Calculated properties

W2HI5 in Amm2 | r2SCAN+U+rVV10 | magnetic moment per formula unit: 0.00 μB